barium gallium niobium oxide Ba2GaNbO6 (space group Fm-3m, cubic) | r²SCAN | volume: 13.1 A^3/atom